Measurements on MgCu2SnS4 (I-42m) find a band gap of 1.6 eV. We ran optB88-vdW on MgCu2SnS4 (I-42m) and found that its theoretical largest energy gap near the Fermi level is 0.385 eV and its theoretical E_gap (HOMO-LUMO) is 0.385 eV.